Simulation summary

Pb2TeSe (Pmmm) by r2SCAN+rVV10 => cell volume V 379.0 Å³, number of atoms in the cell 12
Be3CrN4 (P-43m) by DFT (r2SCAN) => cell volume V 65.12 Å³, number of formula units Z 1
Na2TaNbO6 (Fm-3m) by DFT (PBE) => cell volume V 502.5 Å³, number of formula units Z 4
TiVGe (I4/mmm) by DFT (r2SCAN) => cell volume V (Z = 4) 179.8 Å³